First-principles data

formula & symmetry & theory & result \\
\hline
Ni$_2$Si/Si(110) Schottky junction, with Se segregation & - & r2SCAN & interfacial energy γ 1.02 J/m2 \\
Ag2Bi2US6 & C2/m & r2SCAN+rVV10 & absolute local spin moment on U including SOC 1.78 Bohr magnetons \\